r2SCAN meta-GGA run on CaSi7N10 (Pc, #7) finished: electron Fröhlich coupling constant = 2.43, electron polaron stabilization energy = 134 meV, electron polaron effective mass = 0.90 mₑ, average ħω_LO = 54 meV
r2SCAN meta-GGA run on Hf2Pt2AlBi (I-42d) finished: electron Fröhlich coupling constant = 0.259, electron polaron stabilization energy = 5.7 meV, electron polaron effective mass = 0.67 mₑ, hole Fröhlich parameter α_h = 0.356, hole polaron binding energy = 7.8 meV, polaron mass for holes = 1.0 mₑ
r2SCAN meta-GGA run on monoclinic ZrO2 finished: electron Fröhlich coupling constant = 3.01, electron polaron stabilization energy = 261 meV, electron polaron effective mass = 4.9 mₑ
r2SCAN meta-GGA run on Ga10Ba3GeO20 (C2/m, #12) finished: electron Fröhlich coupling constant = 2.16, electron polaron stabilization energy = 109 meV, electron polaron effective mass = 0.50 mₑ, hole Fröhlich parameter α_h = 8.66, average ħω_LO = 49 meV